compound & symmetry & system & theory & remark & computed bandgap [eV] \\
\hline
trigonal CaGa2Ge2 & No. 164 & - & HSE06 & - & 0.00 \\
monoclinic Rb2ZrSi2O7 & No. 11 & - & r2SCAN & - & 5.15 \\
orthorhombic TaAu & No. 67 & 20 GPa & HSE06 & - & 0.00 \\
rhombohedral ordered Hf0.75Zr0.25S2 & No. 166 & - & GLLB-SC & - & 2.09 \\
monoclinic RbNaCd3S4 & No. 8 & - & r2SCAN+rVV10 & - & 1.74 \\
monoclinic RbBaSbSe4 & No. 11 & - & r2SCAN+rVV10 & - & 1.45 \\
LaVO3 & - & (100) film, thickness ≈ 8 Å & PBEsol & not the ground state & 0.00 \\
orthorhombic Cm2SnS5 & No. 55 & - & HSE06 & - & 0.79 \\
trigonal ordered WSe1.5Te0.5 & No. 156 & +3% isotropic strain within the (0001) plane & optB88-vdW & - & 0.30 \\
SrBi2F8 & C2/m & - & HSE06 & - & 5.84 \\
K3Mg2PuCl9 & C2/m & - & HSE06 & - & 1.24 \\
orthorhombic InBiO4 & No. 65 & - & HISS & - & 2.19 \\
orthorhombic Mg3FeRh4 & No. 47 & - & HSE06 & - & 0.00 \\
tetragonal V6Zn2C & No. 139 & - & vdW-DF3-opt1 & - & 0.00 \\
monoclinic AlSbSiO5 & No. 15 & - & HSE06+D3 & - & 3.26 \\
pyrite-type MnSe2 & Pa-3 & - & B3LYP & - & 2.16 \\